DFT results

Within r²SCAN and HSE06, MnSiN2 (space group Pna21) is found to have a single-crystal elastic constant C44 of 97.0 GPa, a single-crystal elastic constant C55 of 79.1 GPa and a single-crystal elastic constant C66 of 104 GPa.

rhombohedral ZnZrO3 (space group R-3c) was studied in r2SCAN meta-GGA, where its single-crystal elastic constant C11 equals 351 GPa, its single-crystal elastic constant C12 equals 184 GPa, its single-crystal elastic constant C13 equals 131 GPa, its single-crystal elastic constant C33 equals 227 GPa, its single-crystal elastic constant C44 equals 84.4 GPa and its single-crystal elastic constant C14 equals -9.9 GPa.

triclinic C22H24N2O6S (space group P1) was studied in r²SCAN+rVV10, where its single-crystal elastic constant C11 equals 16.8 GPa, its single-crystal elastic constant C12 equals 7.3 GPa, its single-crystal elastic constant C13 equals 9.2 GPa, its single-crystal elastic constant C22 equals 24.5 GPa, its single-crystal elastic constant C23 equals 10.6 GPa and its single-crystal elastic constant C33 equals 15.1 GPa.

Hf2ON2 (space group P1) was studied in r2SCAN meta-GGA, where its single-crystal elastic constant C24 equals -1.3 GPa, its single-crystal elastic constant C25 equals -1.9 GPa, its single-crystal elastic constant C26 equals -6.6 GPa, its single-crystal elastic constant C34 equals -0.6 GPa, its single-crystal elastic constant C35 equals -0.6 GPa and its single-crystal elastic constant C36 equals 6.8 GPa.

Within r²SCAN+rVV10, orthorhombic RbKSbF5 (space group Cmcm) is found to have a single-crystal elastic constant C11 of 61.4 GPa, a single-crystal elastic constant C12 of 14.2 GPa, a single-crystal elastic constant C13 of 30.0 GPa, a single-crystal elastic constant C22 of 34.3 GPa, a single-crystal elastic constant C23 of 18.2 GPa and a single-crystal elastic constant C33 of 60.8 GPa.

Within r2SCAN meta-GGA, orthorhombic YCoAg (space group Cmcm) is found to have a single-crystal elastic constant C11 of 84.6 GPa, a single-crystal elastic constant C12 of 57.6 GPa, a single-crystal elastic constant C13 of 54.3 GPa, a single-crystal elastic constant C22 of 140 GPa, a single-crystal elastic constant C23 of 54.5 GPa and a single-crystal elastic constant C33 of 119 GPa.

orthorhombic Gd5Y3O12 (space group I212121) was studied in r2SCAN meta-GGA, where its single-crystal elastic constant C11 equals 211 GPa, its single-crystal elastic constant C12 equals 110 GPa, its single-crystal elastic constant C13 equals 109 GPa, its single-crystal elastic constant C22 equals 212 GPa, its single-crystal elastic constant C23 equals 110 GPa and its single-crystal elastic constant C33 equals 212 GPa.

Within r2SCAN meta-GGA, monoclinic Co2Ni5Pt5 (space group C2/m) is found to have a single-crystal elastic constant C11 of 330 GPa, a single-crystal elastic constant C12 of 201 GPa, a single-crystal elastic constant C13 of 176 GPa, a single-crystal elastic constant C22 of 300 GPa, a single-crystal elastic constant C23 of 189 GPa and a single-crystal elastic constant C33 of 323 GPa.

tetragonal Cd2OTe (space group I-42d) was studied in r2SCAN meta-GGA, where its single-crystal elastic constant C11 equals 75.6 GPa, its single-crystal elastic constant C12 equals 59.2 GPa, its single-crystal elastic constant C13 equals 62.1 GPa, its single-crystal elastic constant C33 equals 79.3 GPa, its single-crystal elastic constant C44 equals 27.5 GPa and its single-crystal elastic constant C66 equals 14.5 GPa.

Within r2SCAN meta-GGA, tetragonal SrSnS2F (space group P4/nmm) is found to have a single-crystal elastic constant C11 of 114 GPa, a single-crystal elastic constant C13 of 44.6 GPa, a single-crystal elastic constant C33 of 50.7 GPa, a single-crystal elastic constant C44 of 24.3 GPa and a single-crystal elastic constant C66 of 35.3 GPa.

orthorhombic Gd2Ni2In (space group Cmmm) was studied in r2SCAN meta-GGA, where its single-crystal elastic constant C11 equals 113 GPa, its single-crystal elastic constant C12 equals 68.0 GPa, its single-crystal elastic constant C13 equals 68.2 GPa, its single-crystal elastic constant C22 equals 124 GPa, its single-crystal elastic constant C23 equals 53.3 GPa and its single-crystal elastic constant C33 equals 112 GPa.

orthorhombic TiTa2C3 (space group Immm) was studied in r2SCAN meta-GGA, where its single-crystal elastic constant C44 equals 203 GPa, its single-crystal elastic constant C55 equals 270 GPa and its single-crystal elastic constant C66 equals 205 GPa.